Calculated properties

| Formula | Space group | Theory | net magnetic moment [μB per formula unit] |
|---|---|---|---|
| PdIF | I4mm | rev-vdW-DF2 | 0.00 |
| Ni2O3 | C2/m | r2SCAN+U | 0.00 |
| Mg2NiS2O2 | Cmmm | LDA | 0.39 |
| BaGa2Si4Te12 | I422 | PBEsol | 0.00 |
| Lu3RhO6 | R-3 | r2SCAN+rVV10 | 0.00 |
| Mn4CoCuGa2 | Pmn21 | r2SCAN | 0.00 |
| CrAsSiO | P4/nmm | PBEsol | 0.00 |
| Mg2Ni3Al | R-3m | r2SCAN | 0.00 |